1. Sr4SnBi in P4/mmm: r²SCAN net spin moment with SOC 0.87 μB per formula unit
2. CaZnGaAl2 in I4mm: r²SCAN L* 82, a* value -6, b* value 1, chroma C* 6
3. BaFe2O4 in Cmc21, at 300 kelvin: r²SCAN+U phonon thermal conductivity 2.3 W/mK, κ_lat without phonon-isotope scattering 2.3 W/mK, κ_lat (grain size 100 nm) 1.6 W/mK, phonon thermal diffusivity Dph 1.1 mm²/s, constant-volume volumetric heat capacity ρc_v 2.11 MJ/(m³ K), heat-capacity-weighted relative anharmonic linewidth (% of phonon frequency) 2.6
4. YCuO3 in Pbcm: r²SCAN electron DOS effective mass 9.5 m_e, CB effective density of states at 300 K 7.4e+20 cm⁻³, energy offset of the second conduction band from the first 0.00 eV, effective hole mass 1.5 m_e, density of states effective mass of holes 2.4 m_e, effective valence band density of states (300 K) 9.3e+19 cm⁻³